First-principles data

With r²SCAN, we obtain for Au2 Pd5 Sc1 (space group Pbam) a minimum Sc–Pd interatomic distance of 2.76 Å and a minimum Pd–Au interatomic distance of 2.79 Å.

With r²SCAN, we obtain for In1 Pb8 Rb5 (space group R-3m) a Pb–Pb nearest-neighbor distance of 3.05 Å, a minimum In–Pb interatomic distance of 3.16 Å and a minimum Rb–Pb interatomic distance of 3.68 Å.

With r²SCAN, we obtain for In15 O24 Sn1 (space group C2) a minimum Sn–O interatomic distance of 2.07 Å and a minimum In–O interatomic distance of 2.13 Å.

Calculations on La1 Mg4 Sc5 (space group P4/mmm) with r²SCAN yield a minimum Sc–Mg interatomic distance of 3.11 Å and a minimum La–Sc interatomic distance of 3.50 Å.

With r²SCAN, we obtain for Fe1 Nb1 Ni1 (space group Imma) a Fe–Fe nearest-neighbor distance of 2.38 Å, a minimum Fe–Ni interatomic distance of 2.41 Å and a minimum Nb–Ni interatomic distance of 2.80 Å.

Calculations on CmAsS (space group P2_1/m) with r²SCAN yield an As–As nearest-neighbor distance of 2.54 Å and a Cm–S nearest-neighbor distance of 2.84 Å.

Calculations on K1 Pd1 S4 U2 (space group Cmcm) with r²SCAN yield a minimum Pd–S interatomic distance of 2.44 Å, a minimum U–S interatomic distance of 2.73 Å and a minimum K–S interatomic distance of 3.10 Å.

With r²SCAN, we obtain for Li2CaNb2O7 (space group Imm2) a minimum Nb–O interatomic distance of 1.87 Å, a minimum Li–O interatomic distance of 2.05 Å and a minimum Ca–O interatomic distance of 2.43 Å.

With r²SCAN+rVV10, we obtain for Sb1 Se4 Te1 (space group P2/m) a minimum Sb–Se interatomic distance of 2.79 Å and a minimum Te–Se interatomic distance of 2.80 Å.

With r²SCAN, we obtain for Dy1 Mg3 (space group Fm-3m) a minimum Dy–Mg interatomic distance of 3.16 Å and a Mg–Mg nearest-neighbor distance of 3.16 Å.

Calculations on Cr1 Ga3 Ti4 (space group I4/mmm) with r²SCAN yield a minimum Ti–Cr interatomic distance of 2.66 Å and a minimum Ti–Ga interatomic distance of 2.66 Å.

Calculations on Sc3BiAsO (space group P21/m) with r²SCAN yield a minimum Sc–O interatomic distance of 2.03 Å, a minimum Sc–As interatomic distance of 2.67 Å and a minimum Sc–Bi interatomic distance of 2.97 Å.

With r²SCAN, we obtain for In2 K2 O6 Ru1 (space group C2/m) a minimum Ru–O interatomic distance of 2.02 Å, a minimum In–O interatomic distance of 2.18 Å and a minimum K–O interatomic distance of 2.70 Å.

Calculations on Ce1 Cl2 F4 (space group P2/m) with r²SCAN+rVV10 yield a Cl–Cl nearest-neighbor distance of 1.99 Å and a minimum Ce–F interatomic distance of 2.27 Å.

With r²SCAN, we obtain for In1 Pd4 Ti1 Zn2 (space group P4/mmm) a minimum Pd–Zn interatomic distance of 2.69 Å, a minimum Ti–Pd interatomic distance of 2.69 Å and a minimum Pd–In interatomic distance of 2.72 Å.

Calculations on Ni1 Zn2 (space group Cmcm) with r²SCAN yield a minimum Ni–Zn interatomic distance of 2.54 Å and a Zn–Zn nearest-neighbor distance of 2.55 Å.